{"formula": "Mo-Pt compound Mo₃Pt₅", "sg": "Pmm2", "xc": "DFT-PBEsol", "unit cell volume [Å³]": 120.2, "number of formula units Z": 1}
{"formula": "dhcp silver", "xc": "optB88-vdW", "cell volume V [Å³]": 69.95, "number of atoms in the cell": 4, "volume per atom [Å³]": 17.49}
{"formula": "BaIn₂O₄ (barium indium oxide)", "sg": "P2₁/c", "xc": "SCAN", "volume of the conventional unit cell [Å³]": 824.9, "number of formula units Z": 8, "volume per atom [Å³]": 14.73}
{"formula": "La2Cu(SeO3)4", "sg": "P21/c", "xc": "r²SCAN+U+rVV10", "conventional cell volume [Å³]": 585.6, "number of atoms in the cell": 38, "volume per atom [Å³]": 15.41}